First-principles data

* m-HfO2, complex formed by substitutional Lu on the Hf site and interstitial Cu: r²SCAN (+2/+1) charge transition level above the VBM 0.56 eV, (+1/0) charge transition level above the VBM 1.94 eV, (0/-2) charge transition level above the VBM 4.19 eV
* K3Fe2Se4 [Pnma, orthorhombic]: r2SCAN+rVV10 hole effective mass along the b axis 15 m₀, hole eff. mass (c direction) 17 m₀, hole effective mass along a 19 m₀
* FeWCl6 [Pmma, orthorhombic]: r2SCAN+U+rVV10 maximum atomic magnetic moment μ_max 4.05 Bohr magnetons, Js 0.00 T, energy advantage of parallel spin alignment over the best alternative arrangement -147 meV per magnetic atom
* Nb4Ge2CN [P-3m1, trigonal]: r²SCAN G-modulus 95.3 GPa, modulus of elasticity in tension 248 GPa, Poisson ratio (ν) 0.30, D_calc 7.91 g/cc, hydrostatic bulk modulus 207 GPa, A^U 1.2
* Li5Ag [P-62m, hexagonal]: HSE theoretical band gap 0.0 eV
* La3SbO7 [Cmcm]: r²SCAN average volume per atom 15 Å3/atom
* Ag2CuAsSe4 [I-4]: GGA-PBEsol elastic tensor component C44 18.07 GPa, polycrystalline Poisson's ratio ν (Hill average) 0.392, longitudinal sound speed in the polycrystalline material 3.709 km/s, transverse sound velocity vt of the polycrystalline aggregate 1.563 km/s, Debye temperature derived from elastic moduli 183.3 K
* Y(OH)2Cl [P21/m]: HSE theoretical direct gap Eg^dir 6.20 eV
* NpN2 [Fm-3m, cubic]: r²SCAN energy above the convex hull 154 meV atom⁻¹, E_coh 5.79 eV atom⁻¹, D_calc 12.3 g/cc, formation energy with SOC -1.226 eV atom⁻¹
* Hf27.3Mg9.1O63.6 glass: r2SCAN+rVV10 (remark: a learned potential made the glass; this method failed its lab check; its conductivities tend to be low) κ at 300 K in the Allen-Feldman model 0.837 W/m·K, thermal diffusivity a (T = 300 K) 0.323 mm²/s
* La2ZnAl [P4/mmm, tetragonal]: r²SCAN elastic stiffness C11 67.9 GPa, elastic stiffness C12 33.9 GPa, elastic stiffness C13 39.0 GPa, elastic stiffness C33 68.5 GPa, elastic stiffness C44 36.7 GPa, elastic stiffness C66 39.7 GPa
* Ga2SbB2As5 [Imm2, orthorhombic]: GGA-PBEsol average volume per atom 19 Å3/atom